First-principles data

r2SCAN predicts that AlBe2LiS4 in I-42m has a static dielectric constant of 7.1.